* Ba3Rh2Zn4 [C2/m, No. 12]: DFT-r2SCAN intraband plasma frequency 3.34 eV, rms band velocity at the Fermi level 4.97 ×10⁵ m/s, ρ0λ product 23.2 ×10⁻¹⁶ Ω m², minimum plasma frequency 2.65 eV, largest principal plasma frequency 3.85 eV, resistivity–mean free path product along the best axis 18.0 ×10⁻¹⁶ Ω m²
* CaLa4Bi5 [Immm, No. 71]: r²SCAN+rVV10 ε″ (interband, 3 eV) 10, ε″ (interband, 5 eV) 9.8
* SbTe [I4/mmm]: r²SCAN-L cell volume per atom 32.2 Å³/atom
* HfTi3Se8 [C2/m, No. 12], under an applied pressure of 1 GPa: DFT-PBEsol density of states within about 0.4 eV of the Fermi energy 0.303 states/eV per atom